Simulation summary

PdCu3/germanium(110) interface; r2SCAN with HSE06 band edges (remark: this method failed its lab check); n-SBH: 0.58 eV; p-SBH: 0.07 eV
ScNiAl2 (Cmcm, orthorhombic); r²SCAN; electrical resistivity of a square nanowire 8 nm wide at 300 K (r2SCAN, with any SOC correction): 21.3 μΩ cm; Drude momentum relaxation time of electrons at 300 K in r2SCAN, with any spin-orbit coupling correction included: 17.3 fs; resistivity due to phonon scattering at 77 K, calculated with Ziman's formula: 1.83 μΩ cm; ωp (r2SCAN + SOC correction, if any): 4.07 eV; temperature coefficient of the phonon-limited resistivity at 300 K (r2SCAN, with any spin-orbit correction): 0.389 % per K; maximum-to-minimum directional resistivity ratio from r2SCAN with any spin-orbit coupling correction: 2.12
La4Ag3Sb8 (I-42m, tetragonal); r2SCAN+rVV10; wavelength of the dip in R(λ): 690 nm; minimum reflectance of the dip: 37 %
BaB2S4 (0001) surface (R-3c, rhombohedral), terminated by Ba over 3 S, from the bulk band edges; HSE06; surface EA: 3.71 eV
CsNpSnSe3 (P21/m); r2SCAN+rVV10; b-axis hole effective mass: 0.31 m_e; mh* at 15° from [101]: 27 m_e
Heusler YAu2In (Fm-3m); r²SCAN; root-mean-square displacement of Y along one axis at 0 K: 0.042 Å; root-mean-square displacement of Au along one axis at 0 K: 0.043 Å; root-mean-square displacement of In along one axis at 0 K: 0.041 Å
Zr4Al3 (P6/mmm, hexagonal); r²SCAN; energy width ΔE of the hyperbolic window: 0.00 eV; mean interband ε″ (800–2500 nm): 44
ZrPdIn (Cmcm, orthorhombic); MACE-MPA-0 (machine-learned potential); formation energy from the elements: -0.54 eV per atom
Y3Ga2Al (Pnma, orthorhombic); r²SCAN; main component Vzz of the EFG tensor at Al: 0.78 ×10²¹ V/m²; EFG asymmetry parameter η at the Al site: 0.27; magnitude of the Al quadrupole coupling constant: 2.75 MHz; frequency of the uppermost Al NQR line: 0.814 MHz
CaWO4 (Pbcn, orthorhombic); r²SCAN; D_calc: 5.93 g/cc; E_hull (compound itself excluded from the hull): 32 meV per atom; cohesive energy: 6.41 eV per atom; vs expt.: CaWO4 (scheelite, I41/a): density 6.1 g/cm³ (specific gravity)
tungsten diselenide (0001) (P63/mmc)/aluminum antimonide (111)A (F-43m) heterostructure, fit 2; r2SCAN+rVV10 with HSE06 band edges; VBO (film relative to the substrate): -0.723 eV; CBO (film relative to the substrate): -0.862 eV
LaPd2Zn9 (I41/amd, tetragonal); r²SCAN; density of electronic states at εF: 0.46 per eV per atom
LaMgZn2 (P63/mmc); r²SCAN; density of electronic states at εF: 0.37 per eV per atom
K3Ba2UTe6 (C2/m, monoclinic); r2SCAN+rVV10; E above hull: 13 meV per atom; cohesive energy: 3.83 eV per atom; D_calc: 4.80 g/cc; formation energy E_f calculated with spin–orbit coupling (SOC): -1.483 eV per atom
NaAuP2 (C2/c, monoclinic); r²SCAN; V/N: 20.3 Å³ per atom
Au2AlTe3 (Cc, monoclinic); r2SCAN+rVV10; bulk modulus B: 60 GPa
melt-quenched amorphous Se-S-As (31 at.% S and 13 at.% As, balance Se); r2SCAN+rVV10 (remark: a learned potential made the glass); material density: 3.623 g/cc; elastic modulus: 11.100 GPa; average coordination number Z: 2.127; mean bond distance: 2.298 Å; ΔEf: 0.056 eV per atom
a-Al2O3–crystalline Au3Ru interface, with 2 O/nm² at the interface; r2SCAN with HSE06 band edges (remark: a learned potential made the glass; doubtful); p-SBH: 2.847 eV
WRu3 (P63/mmc, hexagonal); r2SCAN, for the best-conducting or the mean polarisation (remark: above a zero of ε1 at 1.64 eV that is too damped to count); ħω_p of the lowest plasmon (most conductive polarisation or polarisation average): 11.23 eV
LaMnNi2 (R-3m, rhombohedral); r²SCAN; log-log slope of magnetic moment versus volume: 0.45; inverse volume compressibility: 82.1 GPa
CuGeAsTe (Pca21, orthorhombic); r2SCAN+rVV10; formation energy from the elements: -0.06 eV per atom
Sc6SiBi2 (P-62m); r²SCAN; unscreened plasma energy of the conduction electrons: 1.57 eV; lowest-energy plasmon: 15.01 eV; solar-weighted absorptance of an optically thick sample: 55 %; luminous transmittance of a 10 nm thick film: 35 %; energy width ΔE of the hyperbolic window: 0.00 eV; mean interband ε″ (800–2500 nm): 21
MgPtAg (C2/m, monoclinic); r²SCAN; reflectance at 450 nm: 55 %; reflectance at 550 nm: 65 %; reflectance at 633 nm: 67 %; reflectance at 650 nm: 67 %
InAlIrO6 (P-31c); r²SCAN; mean combined spin moment of each Ir atom and the polarization it induces: 2.65 μ_B
C18H14BrN (P1, triclinic); r2SCAN+rVV10 shifted to the HSE06 gap; direct absorption onset at α = 1 μm⁻¹: 3.95 eV; computed optical absorption onset relative to Eg: 0.03 eV; direct absorption onset at α = 10 μm⁻¹: 3.95 eV; α_dir(589 nm): 0.00 per μm; ideal solar cell efficiency for a 0.5 μm thick absorber with direct absorption only: 0.0 %
K2LaP2S7 (P21/c); r2SCAN+rVV10; VB1–VB2 splitting: 0.00 eV
ordered In0.375Ga0.625P0.625As0.375 (Pmm2, orthorhombic); r²SCAN; CBM effective mass: 0.08 m_e
Mg17Al11Si (Cm); r²SCAN; V/N: 19.6 Å³ per atom
Li2CaTa2O7 (I4/mmm, tetragonal); r²SCAN; E above hull: 31 meV per atom; cohesive energy: 6.44 eV per atom; D_calc: 6.27 g/cc; formation energy E_f calculated with spin–orbit coupling (SOC): -3.014 eV per atom
Al3TiN4 (Pm-3m), neutral Ti vacancy, Ti-rich; r²SCAN; unrelaxed defect formation energy: 3.13 eV
MgPdPtZn (I-4m2, tetragonal); r²SCAN; shortest Mg–Pd bond length: 2.69 Å; shortest Mg–Pt bond length: 2.69 Å; shortest Pd–Zn bond length: 2.69 Å
YMgRu (P-62m), 99Ru Mössbauer spectrum; r²SCAN; average isomer shift relative to Ru metal: -0.01 mm/s